DFT results

KRbCoF6 [F-43m] | PBEsol (remark: doubtful) | unit cell volume (36 atoms) 559.9 Å³
RbGaPH [P3m1, no. 156] | PET-MAD-S 1.6 (machine-learned potential) | unit cell volume 84.52 Å³ | number of formula units Z 1
Ta6RuCo6Ga16 [Fm-3m] | PBE | cell volume V (Z = 4) 1672 Å³ | volume per atom 14.41 Å³
Hg<sub>7</sub>Sb<sub>2</sub>OF<sub>14</sub> [P1, no. 1] | r²SCAN | unit-cell volume 472.6 Å³ | number of atoms in the cell 24
Fe<sub>5</sub>Pt<sub>3</sub>Ni<sub>2</sub> [P4/mmm, no. 123] | PET-OMat-S (machine-learned potential) | cell volume 127.5 Å³ | number of atoms in the cell 10
Zr<sub>2</sub>OSe<sub>3</sub> [P-3m1, no. 164] | r2SCAN+rVV10 | unit-cell volume 1562 Å³ | number of formula units Z 12 | volume per atom 21.69 Å³
Sc<sub>3</sub>AlN<sub>4</sub> [Pmmn, no. 59] | r²SCAN | conventional cell volume (16 atoms) 170.1 Å³
WReTe<sub>4</sub> [P-6m2, no. 187] | rev-vdW-DF2 | unit cell volume 154.1 Å³ | number of atoms in the cell 6
AuIn<sub>2</sub>Se [Cmc2<sub>1</sub>, no. 36] | r2SCAN+rVV10 | volume of the unit cell (Z = 4) 410.7 Å³ | volume per atom 25.67 Å³
Ta5Mo3 [P4/mmm] | r²SCAN | conventional cell volume 135.8 Å³ | number of formula units Z 1
Tl<sub>2</sub>SnCl<sub>6</sub> [Fm-3m, no. 225] | LDA | unit cell volume (Z = 4) 868.5 Å³
Ti<sub>3</sub>Ag<sub>2</sub>Ge<sub>3</sub> [P4/mmm, no. 123] | r²SCAN | unit cell volume (Z = 1) 136.1 Å³
Au<sub>2</sub>Ag<sub>3</sub>Pd<sub>3</sub> [P4mm, no. 99] | LDA | unit cell volume (8 atoms) 123.3 Å³ | volume per atom 15.41 Å³
In<sub>2</sub>Al<sub>2</sub>P<sub>3</sub>As [Pm, no. 6] | GFN1-xTB (tight binding) | unit cell volume 189.3 Å³ | number of formula units Z 1 | volume per atom 23.67 Å³
CoNiCu<sub>3</sub> [I4mm, no. 107] | EAM (force field) | unit cell volume (10 atoms) 115.2 Å³
CaSrNF [R3m, no. 160] | PET-MAD-S 1.6 (machine-learned potential) | volume of the conventional unit cell (hexagonal axes) 206.4 Å³ | number of formula units Z 3 | volume per atom 17.20 Å³
KNa<sub>3</sub>Ta<sub>2</sub>W<sub>2</sub>O<sub>12</sub> [R-3m, no. 166] | r²SCAN | unit cell volume (hexagonal axes, 60 atoms) 723.6 Å³ | volume per atom 12.06 Å³
hcp Ta [P63/mmc] | RPBE | conventional cell volume (2 atoms) 38.10 Å³ | volume per atom 19.05 Å³
RaAu<sub>2</sub>Si<sub>2</sub> [I4/mmm, no. 139] | r²SCAN | conventional cell volume 223.0 Å³ | number of atoms in the cell 10
CuInSe<sub>2</sub> [P3m1, no. 156] | PBE | unit-cell volume 101.9 Å³ | number of atoms in the cell 4 | volume per atom 25.48 Å³
W6RhPt [P4/mmm] | MACE-MPA-0 (machine-learned potential) | cell volume V 124.8 Å³ | number of atoms in the cell 8
HfS<sub>2</sub> [P6<sub>3</sub>/mmc, no. 194] | HSE06+D3 | unit-cell volume 127.1 Å³ | number of atoms in the cell 6 | volume per atom 21.19 Å³
Cu3Au-type NbIr<sub>3</sub> | r²SCAN | volume of the unit cell 59.29 Å³ | number of formula units Z 1 | volume per atom 14.82 Å³
Si<sub>4</sub>Ge<sub>3</sub>Sn [R3m, no. 160] | r²SCAN | cell volume (hexagonal axes) 545.8 Å³ | number of formula units Z 3